DFT results

At the r2SCAN meta-GGA level, WTa$_{2}$K$_{2}$O$_{9}$ in Cm shows a net moment of 0.00 μB/formula unit.
According to r2SCAN meta-GGA, FeTlBr$_{3}$ in Imma has a magnetic moment of 0.00 μB/formula unit.
According to r²SCAN+rVV10, PbO in P$\bar{4}$3m has a magnetic moment of 0.00 μB per formula unit.
According to r²SCAN+D4, ilmenite TiFeO$_{3}$ has a total magnetization per formula unit of 4.0 Bohr magnetons.
According to r²SCAN+U, TaVO5 in Cc has a net moment per formula unit of 0.00 μB.
According to r2SCAN meta-GGA, Sr$_{2}$AsN$_{2}$ in C2/m has a total magnetic moment of 0.00 μB per formula unit.
At the r²SCAN+U level, Ru2VO4F2 in C2/m shows a total magnetization per formula unit of 0.00 Bohr magnetons.
According to DFT (PBEsol), NiBaAs in Pnma has a magnetic moment of 0.00 μB/formula unit.
According to r2SCAN meta-GGA, HfZrSi4 in Amm2 has a total spin moment of 0.00 μB per formula unit.
According to mTASK, Co3Ni5 in Cmmm has a net magnetic moment of 9.73 μB per formula unit.
According to r2SCAN meta-GGA, Fe2Al3Ti5N10 in P3m1 has a net moment per formula unit of 0.00 μB.
At the r2SCAN meta-GGA level, TcTi$_{2}$Li in Fm$\bar{3}$m shows a total magnetic moment of 0.00 μB/formula unit.
At the vdW-DF-cx level, corundum-type Cr$_{2}$O$_{3}$ (remark: in its own antiferromagnetic order) shows a magnetic moment of 0.00 μB/formula unit.
According to r²SCAN+D3(BJ)-ATM, IrLi$_{4}$O$_{4}$ in I4/m (remark: not the ground state) has a total moment μ$_{tot}$ of 3.00 μB per formula unit.
At the r2SCAN meta-GGA level, RuFeKF$_{7}$ in Imma shows a total moment μ$_{tot}$ of 0.00 μB per formula unit.
According to r²SCAN+D4, VO$_{5}$I in Pc has a total magnetic moment of 0.00 μB/formula unit.
According to r²SCAN+rVV10, Fe$_{4}$TlS$_{4}$ in I4/mmm has a total spin moment of 0.00 μB per formula unit.
According to r2SCAN meta-GGA, Hf$_{8}$NiBa$_{18}$O$_{36}$ in I4/mmm has a magnetic moment per formula unit of 0.00 μB.
At the r2SCAN meta-GGA level, Cd2SiO4 in Fddd shows a magnetic moment per formula unit of 0.00 μB.
According to r²SCAN+U, FeMnAgO$_{4}$ in P2/c has a net magnetic moment of 0.00 μB/formula unit.
At the HSE12s level, Co2CuIn4 in C2/m (remark: another spin order may be lower) shows a magnetic moment of 3.68 μB/formula unit.
At the DFT-LDA level, Hg$_{3}$Ba$_{2}$O$_{4}$I$_{2}$ in C2/m shows a net moment per formula unit of 0.00 μB.
According to r2SCAN meta-GGA, Ru$_{2}$ZnO$_{5}$ in Pmn2$_{1}$ has a total spin moment of 0.00 μB per formula unit.
At the r²SCAN+rVV10 level, NbCu$_{2}$CsSe$_{2}$S$_{2}$ in P$\bar{4}$ shows a total spin moment per formula unit of 0.00 μB.